{"formula": "NaMgScMoO6", "sg": "C2", "case": "element: Li", "xc": "r2SCAN meta-GGA", "theoretical specific capacity for lithium insertion [mAh/g]": 92}